Simulation summary

Heusler TaCo2Al, -2.25% uniaxial strain along [110], other dimensions held by PBEsol+DMFT -> electronic heat capacity coefficient γ 19.056 mJ/(mol K²)
SrLa8Co4 (I4/m) by r²SCAN -> energy above hull 86 meV/atom, cohesive energy 3.98 eV/atom, states at Fermi level 0.87 per eV per atom, unenhanced Sommerfeld coefficient 26.8 mJ/(mol K²), density 5.75 g/cm³
La6CoRh2Ir (R3) by r²SCAN -> energy above hull 80 meV/atom, cohesive energy 5.13 eV/atom, states at Fermi level 0.49 per eV per atom, unenhanced Sommerfeld coefficient 11.5 mJ/(mol K²), density 7.41 g/cm³, formation energy with spin-orbit coupling -0.485 eV/atom
CrPd4Pt3 (Immm) by r²SCAN -> energy above hull 0.0 meV/atom, cohesive energy 4.79 eV/atom, states at Fermi level 1.41 per eV per atom, unenhanced Sommerfeld coefficient 26.48 mJ/(mol K²), density 14.83 g/cm³, formation energy with spin-orbit coupling -0.168 eV/atom
MgAu2Al3 (Pmc2_1) by r²SCAN -> energy above hull 96 meV/atom, cohesive energy 3.63 eV/atom, states at Fermi level 0.25 per eV per atom, unenhanced Sommerfeld coefficient 3.54 mJ/(mol K²), density 7.96 g/cm³, formation energy with spin-orbit coupling -0.437 eV/atom
CoNi3Pt2 (P3m1) by PBEsol+DMFT -> electronic heat capacity coefficient γ 85.56 mJ/(mol K²)
Ni5Pt2Cu2 (C2/m) by r²SCAN -> energy above hull 52 meV/atom, cohesive energy 4.76 eV/atom, states at Fermi level 0.95 per eV per atom, unenhanced Sommerfeld coefficient 20.16 mJ/(mol K²), density 12.54 g/cm³, formation energy with spin-orbit coupling -0.045 eV/atom
La2NiSn3 (Cm) by r²SCAN -> energy above hull 107 meV/atom, cohesive energy 4.38 eV/atom, states at Fermi level 0.43 per eV per atom, unenhanced Sommerfeld coefficient 6.06 mJ/(mol K²), density 7.41 g/cm³, formation energy with spin-orbit coupling -0.667 eV/atom
Mn2CrSe3S (Cm) by r²SCAN -> energy above hull 41 meV/atom, cohesive energy 3.80 eV/atom, states at Fermi level 0.25 per eV per atom, unenhanced Sommerfeld coefficient 4.13 mJ/(mol K²), density 5.16 g/cm³
La2ZnAl (P4/mmm) by r²SCAN -> energy above hull 43 meV/atom, cohesive energy 3.59 eV/atom, states at Fermi level 0.96 per eV per atom, unenhanced Sommerfeld coefficient 9.08 mJ/(mol K²), density 5.66 g/cm³
SrYCuTe2Se (Cmcm) by r²SCAN+rVV10 -> isochoric heat capacity (50 K) 69.6 J/(mol K), isochoric heat capacity (100 K) 118.2 J/(mol K), isochoric heat capacity (200 K) 140.4 J/(mol K), isochoric heat capacity (298 K) 145.2 J/(mol K), isochoric heat capacity (600 K) 148.8 J/(mol K), isochoric heat capacity (1000 K) 149.4 J/(mol K)
BaEr2NiO5 (Immm) by r²SCAN+U -> isochoric heat capacity (50 K) 41.4 J/(mol K), isochoric heat capacity (100 K) 96.3 J/(mol K), isochoric heat capacity (200 K) 159.3 J/(mol K), isochoric heat capacity (298 K) 187.2 J/(mol K), isochoric heat capacity (600 K) 213.3 J/(mol K), isochoric heat capacity (1000 K) 220.5 J/(mol K)
FeCo2Zn (P4/mmm) by r²SCAN -> energy above hull 100 meV/atom, cohesive energy 3.94 eV/atom, states at Fermi level 0.40 per eV per atom, unenhanced Sommerfeld coefficient 3.80 mJ/(mol K²), density 8.57 g/cm³
Gd2W2O7 (I4_1/a) by r²SCAN+U -> vibrational entropy (50 K) 21 J/(mol K), vibrational entropy (100 K) 68 J/(mol K), vibrational entropy (200 K) 164 J/(mol K), vibrational entropy (298 K) 243 J/(mol K), vibrational entropy (600 K) 411 J/(mol K), vibrational entropy (1000 K) 546 J/(mol K)
NaGaSnS4 (I-4) by r²SCAN, harmonic -> ratio of the lowest phonon gap's upper edge to its lower (1 if there is no gap) by r2SCAN 1.27, zero-point energy by r2SCAN 37.4 meV per atom, vibrational entropy at 298 K by r2SCAN 230.3 J/(mol K)
Hf2Mo (Cmcm) by PBEsol+DMFT -> electronic heat capacity coefficient γ 8.385 mJ/(mol K²)
Ni6SbAs (Cmmm) by PBEsol+DMFT -> electronic heat capacity coefficient γ 24.472 mJ/(mol K²)
K2Ag2TeSe4 (C2/m) by r²SCAN+rVV10 -> energy above hull 43 meV/atom, cohesive energy 2.95 eV/atom, states at Fermi level 0.10 per eV per atom, unenhanced Sommerfeld coefficient 2.07 mJ/(mol K²), density 5.18 g/cm³, formation energy with spin-orbit coupling -0.556 eV/atom
MnB4 (Pnnm) by PBEsol+DMFT -> electronic heat capacity coefficient γ 8.950 mJ/(mol K²)
MgNiAl5 (I4/mmm) by PET-MAD, harmonic, on a structure that the potential relaxed and DFT didn't -> ratio of the lowest phonon gap's upper edge to its lower (1 if there is no gap) by a learned potential 1, zero-point energy by a learned potential 41.6 meV per atom, vibrational entropy at 298 K by a learned potential 182.0 J/(mol K)
K2ScTiAs2O (Immm) by r²SCAN -> energy above hull 45 meV/atom, cohesive energy 4.26 eV/atom, states at Fermi level 0.24 per eV per atom, unenhanced Sommerfeld coefficient 4.06 mJ/(mol K²), density 3.62 g/cm³
Lu3Fe2Co6Ni (R-3m) by PBEsol+DMFT -> electronic heat capacity coefficient γ 145.2 mJ/(mol K²)
TiCoCu (I4mm), +1.6% biaxial strain in the (001) plane by PBEsol+DMFT -> electronic heat capacity coefficient γ 11.019 mJ/(mol K²)
Pt2SnSe6 (C2/m) by r²SCAN+rVV10 -> vibrational entropy (50 K) 34.2 J/(mol K), vibrational entropy (100 K) 106.2 J/(mol K), vibrational entropy (200 K) 228.6 J/(mol K), vibrational entropy (298 K) 311.4 J/(mol K), vibrational entropy (600 K) 463.5 J/(mol K), vibrational entropy (1000 K) 576.9 J/(mol K)
amorphous W77Zr13B10 by r²SCAN (remark: a learned potential made the glass) -> states at Fermi level 0.64 per eV per atom, bare Sommerfeld coefficient 1.8 ×10⁻⁴ k_B/K per atom
TiIr3 (R-3m) by PBEsol -> mean linear thermal expansion coefficient at 300 K 6.552 10⁻⁶/K, mean Grüneisen parameter at 300 K 2.287, heat capacity at constant pressure at 300 K 97.32 J/(mol K), entropy at 298.15 K 130.68 J/(mol K)
Ni2ZnSi (P4/mmm) by r²SCAN -> energy above hull 34 meV/atom, cohesive energy 4.26 eV/atom, states at Fermi level 0.36 per eV per atom, unenhanced Sommerfeld coefficient 3.36 mJ/(mol K²), density 7.77 g/cm³
CaPt2Si4 (Pnma) by r²SCAN -> energy above hull 106 meV/atom, cohesive energy 5.21 eV/atom, states at Fermi level 0.10 per eV per atom, unenhanced Sommerfeld coefficient 1.54 mJ/(mol K²), density 7.99 g/cm³, formation energy with spin-orbit coupling -0.618 eV/atom
BaSr2In6O12 (P-6) by r²SCAN -> isochoric heat capacity (50 K) 80 J/(mol K), isochoric heat capacity (100 K) 202 J/(mol K), isochoric heat capacity (200 K) 361 J/(mol K), isochoric heat capacity (298 K) 435 J/(mol K), isochoric heat capacity (600 K) 498 J/(mol K), isochoric heat capacity (1000 K) 514 J/(mol K)
RuPt (Pmma) by PBEsol+DMFT -> electronic heat capacity coefficient γ 8.556 mJ/(mol K²)
Ba6N3Se (P21/m) by r²SCAN+rVV10 -> energy above hull 32 meV/atom, cohesive energy 4.03 eV/atom, states at Fermi level 0.10 per eV per atom, unenhanced Sommerfeld coefficient 2.4 mJ/(mol K²), density 4.93 g/cm³
Sc4Ru5Ga (P4/mmm) by r²SCAN -> energy above hull 31 meV/atom, cohesive energy 5.56 eV/atom, states at Fermi level 0.83 per eV per atom, unenhanced Sommerfeld coefficient 19.6 mJ/(mol K²), density 7.97 g/cm³